Computed values

We ran HSE06 hybrid DFT on S3Se2TeZn6 (C2, #5) (remark: doubtful: it includes the strain energy of another functional's geometry) and found that its energy relative to the composition-weighted average of Zn2STe and Zn2SSe in their P-4m2 forms is 3.857 meV/atom.